First-principles data

We ran r²SCAN on Ti4Pt5Zn (space group P4/mmm) and found that its bulk modulus is 207 GPa.
We ran r²SCAN on Ba2Pt4Zn3Ge (space group P-4m2) and found that its plasma frequency is 4.19 eV, its rms Fermi velocity is 5.06 ×10⁵ m/s, its resistivity times mean free path is 15.7 ×10⁻¹⁶ Ω m², its lowest plasma frequency is 2.02 eV, its highest plasma frequency is 4.93 eV and its resistivity times mean free path along best axis is 11.5 ×10⁻¹⁶ Ω m².
When tetragonal As3La2PPd4 (space group P-4m2) is calculated with r²SCAN, the resistivity times mean free path along worst axis is 50.8 ×10⁻¹⁶ Ω m².
When amorphous Hf/Si-doped Al2O3 (12 cation % Hf and 12 cation % Si) is calculated with r2SCAN+rVV10 (remark: a learned potential made the glass; this method failed its lab check; its conductivities tend to be low), the Allen-Feldman thermal conductivity at 300 K is 1.21 W/(m K) and the thermal diffusivity at 300 K is 0.498 mm²/s.
We ran r2SCAN with HSE06 band edges on HfGe2 on an AlGaN2(0001) substrate (remark: this method failed its lab check) and found that its electron barrier is 0.68 eV and its hole barrier is 3.50 eV.
We ran r2SCAN+rVV10 on monoclinic Ag2Ga2STe3 (space group C2) and found that its volume is 27.6 Å³/atom.
When orthorhombic CrEu3O6 (space group Cmc2_1) is calculated with r²SCAN, the magnetisation is 1.67 T and the spin polarisation at Fermi level is 100 %.
We ran r²SCAN on trigonal CsF6KPb (space group P312) and found that its mean Bader charge (Cs) is 0.95 e, its mean Bader charge (K) is 0.91 e, its mean Bader charge (Pb) is 2.49 e and its mean Bader charge (F) is -0.72 e.
We ran G0W0+BSE on trigonal yttrium sesquisulfide (space group P-3m1) and found that its refractive index at 589 nm with excitons is 2.755. In experiments on Y2S3 (P21/m), the refractive index is 2.61 (at 589 nm, only one index listed).
We ran r²SCAN on monoclinic AgNa4O4P (space group P2_1/c) and found that its bulk modulus is 35 GPa.
We ran HSE on tetragonal AuPt3 (space group P4/mmm) (remark: doubtful: it includes the strain energy of another functional's geometry) and found that its formation energy is 0.02 eV/atom.
When cubic metallic rhodium (space group Fm-3m) (-1.2% uniaxial strain along [111]) is calculated with WC, the density of states within about 0.2 eV of the Fermi level is 1.311 states/eV per atom and the mean Fermi velocity is 6.097 10⁵ m/s.
When tetragonal GaHfIrRh (space group I-4m2) is calculated with r²SCAN, the reflectance (450 nm) is 46 %, the reflectance (550 nm) is 47 %, the reflectance (633 nm) is 51 % and the reflectance (650 nm) is 53 %.
When Ta on Hf's site next to Y on Zr's site in HfZrO4 (space group Pc) (an ordered alloy) is calculated with r²SCAN (remark: some electrons of Ta_Hf–Y_Zr(-4) may be the host's own; some electrons of Ta_Hf(-3) may be the host's own), the binding energy (positive if they attract) (Ta_Hf(-3) + Y_Zr(-1) → Ta_Hf–Y_Zr(-4)) is -0.27 eV.
When B2 ruthenium monoaluminide (+1.5% biaxial strain in the (110) plane) is calculated with GGA-PBEsol, the lowest optical phonon at the zone centre (negative if imaginary) is 291.2 cm⁻¹.
When N-for-Si substitution at the abrupt interface of SiO2 with (111)-oriented Si (1.95×10¹⁴ per cm²) is calculated with HSE (remark: another sort of site lies lower; energies inside the oxide are probably several eV too high; an idealized interface; this method failed its lab check), the energy relative to the main interface site (in place of Si, in the interior of Si) is 1.02 eV, the energy relative to the main interface site (in place of Si, in the second atomic layer of Si) is 0.00 eV and the energy relative to the main interface site (in place of Si, in the interior of SiO2) is 12.37 eV.
We ran r²SCAN on tetragonal Cs2I5Sc (space group P4/mmm) (+1.5% uniaxial strain along [001]) and found that its computed band gap is 2.19 eV.
When amorphous In26.3Sn7.1Zn3.5Al2.4O60.7 is calculated with r2SCAN+rVV10 (remark: a learned potential made the glass), the mean Born charge (Al) is 2.83 e, the mean Born charge (In) is 3.28 e, the mean Born charge (O) is -2.13 e, the mean Born charge (Sn) is 4.00 e and the mean Born charge (Zn) is 2.17 e.
When the point defect Bi_Pt in cubic CoPt3 (space group Pm-3m) (1 in 24) is calculated with DFT-LDA, the density of states within about 0.4 eV of the Fermi level is 1.372 states/eV per atom, the spin polarisation near the Fermi level is -44.56 %, the net spin moment of the cell is 19.64 μB and the largest spin moment on one atom is 1.757 μB.
When triclinic Ag2Cl8IrRb (space group P-1) is calculated with r2SCAN+rVV10, the states at the Fermi level per eV per atom of its element (Ag 4d) is 0.45, the states at the Fermi level per eV per atom of its element (Ir 5d) is 1.61 and the states at the Fermi level per eV per atom of its element (Cl 3p) is 0.33.
We ran r²SCAN on monoclinic Al2GeO8Sc2 (space group C2/m) and found that its static dielectric constant is 12.8.
We ran r²SCAN on cubic LaMgScY (space group F-43m) and found that its plasma frequency is 2.74 eV, its rms Fermi velocity is 2.55 ×10⁵ m/s, its resistivity times mean free path is 18.4 ×10⁻¹⁶ Ω m² and its spin polarisation of current is -1 %.
When MnTi2Se2S2 (space group C2/m) is calculated with r²SCAN, the bulk over shear modulus is 1.55, the longitudinal sound speed is 5.09 km/s, the transverse sound speed is 3.00 km/s, the mean sound speed is 3.32 km/s, the Debye temperature is 368 K and the minimum lattice thermal conductivity is 0.85 W/(m K).
We ran HSE06+SOC on SrSnS2 (space group Cm) and found that its undoped conductivity over relaxation time (best conducting, 600 K) is 0.0026 ×10¹⁸ per Ω m s, its undoped conductivity over relaxation time (best conducting, 900 K) is 0.067 ×10¹⁸ per Ω m s, its undoped conductivity over relaxation time (second, 600 K) is 0.0015 ×10¹⁸ per Ω m s, its undoped conductivity over relaxation time (second, 900 K) is 0.037 ×10¹⁸ per Ω m s, its undoped conductivity over relaxation time (third, 600 K) is 0.00083 ×10¹⁸ per Ω m s and its undoped conductivity over relaxation time (third, 900 K) is 0.020 ×10¹⁸ per Ω m s.